Computed values

| Crystal | Space group | Method | ΔH_f [eV/atom] |
|---|---|---|---|
| rhombohedral Li3MgF2 | R-3m, #166 | r2SCAN+rVV10 | -1.86 |